Calculated properties

r2SCAN+U run on Ni1 O9 P2 W1 [Pnma, #62] finished: elastic constant (C44) = 30.4 GPa, elastic constant (C55) = 11.0 GPa, elastic constant (C66) = 39.6 GPa
r2SCAN+rVV10 run on B1 S1 Se1 [P-1, #2] finished: elastic constant (C44) = 9.7 GPa, elastic constant (C55) = 21.7 GPa, elastic constant (C66) = 5.1 GPa, elastic constant (C14) = -3.3 GPa, elastic constant (C15) = -5.9 GPa, elastic constant (C16) = 0.3 GPa